- cubic AlRuNiZr (F4̄3m): r2SCAN meta-GGA 11 component of the elastic stiffness tensor in Voigt notation 230 GPa, 12 component of the elastic stiffness tensor in Voigt notation 150 GPa, 44 component of the elastic stiffness tensor in Voigt notation 87.4 GPa
- cubic Rh₃YbC (Pm3̄m): r2SCAN meta-GGA magnetic moment 0.00 Bohr magnetons per atom
- 9R perovskite BaSiO₃: r2SCAN meta-GGA 1D u_rms(Ba) at 298 K 0.068 Å, 1D u_rms(Si) at 298 K 0.060 Å, 1D u_rms(O) at 298 K 0.071 Å
- amorphous 55In₂O₃·45SiO₂: r2SCAN+rVV10 (remark: a learned potential made the glass; this method failed its lab check; its conductivities tend to be low) κ_AF at 600 K 0.731 W/(m K)
- monoclinic Sc₅YN₆ (C2/m): HSE06 + SOC S_undoped(600 K) -268 uV/K, S_undoped(900 K) -183 uV/K
- tetragonal ZrGeO₄ (I4₁/amd): r2SCAN meta-GGA 11 component of the elastic stiffness tensor in Voigt notation 371 GPa, 12 component of the elastic stiffness tensor in Voigt notation 81.9 GPa, 13 component of the elastic stiffness tensor in Voigt notation 147 GPa, 33 component of the elastic stiffness tensor in Voigt notation 441 GPa, 44 component of the elastic stiffness tensor in Voigt notation 90.6 GPa, 66 component of the elastic stiffness tensor in Voigt notation 40.2 GPa
- CsErZnSe3 (Cmcm): vdW-DF-cx E_form -1.44 eV atom⁻¹
- LiAgGa2Se4 (I-4): HISS mean atomic volume 23.9 Å3/atom
- monoclinic Ni₂GeS₃ (Cc): r2SCAN meta-GGA Ni–S nearest-neighbor distance 2.18 Å, Ge–S nearest-neighbor distance 2.28 Å
- rhombohedral ZnPtNi₂Sc₄ (R3̄m): r2SCAN meta-GGA magnitude of the Zn quadrupole coupling constant 2.04 MHz, Zn NQR frequency ν_NQR (highest line) 0.612 MHz
- Mn4ZnInC2 (P-6m2): r2SCAN meta-GGA average net Bader charge per Mn atom 0.83 e, average net Bader charge per Zn atom -0.28 e, average net Bader charge per In atom -0.24 e, average net Bader charge per C atom -1.41 e
- triclinic C₁₀H₇NS (P1̄): r2SCAN+rVV10 11 component of the elastic stiffness tensor in Voigt notation 16.3 GPa, 12 component of the elastic stiffness tensor in Voigt notation 8.6 GPa, 13 component of the elastic stiffness tensor in Voigt notation 6.7 GPa, 22 component of the elastic stiffness tensor in Voigt notation 15.6 GPa, 23 component of the elastic stiffness tensor in Voigt notation 6.0 GPa, 33 component of the elastic stiffness tensor in Voigt notation 31.2 GPa
- tetragonal BiLaSb₂ (P4/mmm): HSE06 hybrid DFT computed E_g 0.00 eV
- bixbyite In2O3 (Ia-3), W on In's site, site 24d at 0.28 0 0.25: r2SCAN with HSE06 band edges (remark: further charges may be stable; Its formation energy is below zero at every Fermi level, so either the crystal takes up this defect in bulk, or a competing phase that would limit it isn't listed) (3+/2+) triple donor level above the valence band 2.01 eV
- zirconium dihydride (101)/PdHg(110) stack: r2SCAN+rVV10 work of separation 2.09 J/m^2, shortest distance across the interface 1.97 Å, Φ(film) − Φ(substrate) -0.76 eV
- tetragonal NbTa₇ (I4/mmm): r2SCAN meta-GGA optical reflectivity R at 450 nm 43 %, optical reflectivity R at 550 nm 36 %, optical reflectivity R at 633 nm 53 %, optical reflectivity R at 650 nm 59 %